Simulation summary

At the r²SCAN and r²SCAN+rVV10 level, ZnAlSbTe (space group R3m) (remark: signs depend on the cell's orientation) shows a linear electrooptic coefficient r33 (ionic term) of 0.65 pm/V, a linear electrooptic coefficient r22 (ionic term) of -0.16 pm/V, a linear electrooptic coefficient r13 (ionic term) of -0.05 pm/V and a linear electrooptic coefficient r51 (ionic term) of -0.03 pm/V. At the r²SCAN level, Ga5As2PS3 (space group Pmm2) (remark: signs depend on the cell's orientation) shows a linear electrooptic coefficient r51 (ionic term) of 0.14 pm/V, a linear electrooptic coefficient r23 (ionic term) of -0.44 pm/V, a linear electrooptic coefficient r13 (ionic term) of 0.35 pm/V, a linear electrooptic coefficient r42 (ionic term) of -0.45 pm/V and a linear electrooptic coefficient r33 (ionic term) of -0.01 pm/V.